Simulation summary

Ag2CoAl (space group No. 123) | PET-OMAD-S (machine-learned potential) | unit-cell volume 56.65 Å³ | number of formula units Z 1